crystal & space group & system & method & result & experiment \\
\hline
rhombohedral ZrCaO₃ & R3̄ & - & GGA-PBEsol & lowest optical phonon frequency at Γ (imaginary shown as negative) 159.4 cm⁻¹; average high-frequency dielectric constant 4.143; Tr(κ_L)/3 at room temperature 9.445 W m⁻¹ K⁻¹; κ_L perpendicular to c at room temperature 10.34 W m⁻¹ K⁻¹; c-axis phonon thermal conductivity κ_ph at room temperature 7.654 W m⁻¹ K⁻¹; isotropic average of the lattice thermal conductivity tensor at room temperature in the absence of isotopic disorder 9.540 W m⁻¹ K⁻¹ & ZrCaO3 (Pnma): thermal conductivity = 4.6 W/(m K) (commercial dielectric ceramic grade) \\
trigonal AlGa₂BSb₄ & P3m1 & - & PET-OMat-S (machine-learned potential) & lowest optical phonon frequency at Γ (imaginary shown as negative) 35.39 cm⁻¹ & - \\
orthorhombic IrAsTe & Pmn2₁ & ε_biax = +2% in the (100) plane & SevenNet-0 (machine-learned potential) & lowest optical phonon frequency at Γ (imaginary shown as negative) 53.10 cm⁻¹ & - \\
rhombohedral CoZrSi₂ & R3̄m & - & DFT-LDA & lowest optical phonon frequency at Γ (imaginary shown as negative) 193.4 cm⁻¹ & - \\
orthorhombic AgYSrS₃ & Cmcm & - & GGA-PBEsol & lowest optical phonon frequency at Γ (imaginary shown as negative) 48.09 cm⁻¹; average high-frequency dielectric constant 6.768; long-wavelength index of refraction (isotropic average) 2.601 & - \\
orthorhombic Ga₃BP₃Sb & Amm2 & - & GGA-PBEsol & lowest optical phonon frequency at Γ (imaginary shown as negative) 26.23 cm⁻¹ & - \\
ZrMo2O8 & Pmn21 & +0.8% biaxial strain in the (001) plane & r2SCAN meta-GGA & lowest optical phonon frequency at Γ (imaginary shown as negative) 36.04 cm⁻¹; average high-frequency dielectric constant 3.436; long-wavelength index of refraction (isotropic average) 1.854 & - \\
CdHgZnTe3 & Cm & - & Stillinger-Weber (force field) & lowest optical phonon frequency at Γ (imaginary shown as negative) 53.61 cm⁻¹ & - \\
tetragonal Ti₃Pt₃Ge₂Pb & I4̄m2 & - & PET-OMAD-S (machine-learned potential) & lowest optical phonon frequency at Γ (imaginary shown as negative) 66.54 cm⁻¹ & - \\
AgZnPO4 & I-4 & +0.8% biaxial strain in the (001) plane & r2SCAN meta-GGA & lowest optical phonon frequency at Γ (imaginary shown as negative) 75.30 cm⁻¹; average high-frequency dielectric constant 2.904; long-wavelength index of refraction (isotropic average) 1.704; birefringence Δn (n_e − n_o) -0.017 & - \\
orthorhombic AlVTi₂N₂ & Imm2 & - & PET-OMat-S (machine-learned potential) & lowest optical phonon frequency at Γ (imaginary shown as negative) 186.6 cm⁻¹ & - \\
tetragonal WGe₂ & I4/mmm & uniaxial strain ∥ [110]: +0.5% & HSE06 hybrid DFT & lowest optical phonon frequency at Γ (imaginary shown as negative) 162.6 cm⁻¹ & - \\